## chalcopyrite CdSnSb2, (110)-oriented surface, 4.6 Å thin film
DFT-HSE06 results
theoretical bandgap: 1.2 eV